Simulation summary

Crystal, Symmetry, Method, Result
NiO₆PtSr₃, R3̄c, r²SCAN+U, energy above hull 0.0 meV/atom; density 6.84 g/cm³; formation energy with spin-orbit coupling -2.228 eV/atom
C₁₀H₈N₄O₆V, P2₁, r²SCAN+rVV10, energy above hull 219 meV/atom; cohesive energy 5.26 eV/atom; density 1.84 g/cm³
Cl₆CoNaY, P3̄1c, r²SCAN+U+rVV10, energy above hull 14 meV/atom; density 2.89 g/cm³
Cs₂Pd₃Se₆U, Fmmm, r²SCAN+rVV10, energy above hull 0.0 meV/atom; cohesive energy 4.14 eV/atom; density 6.21 g/cm³; formation energy with spin-orbit coupling -1.049 eV/atom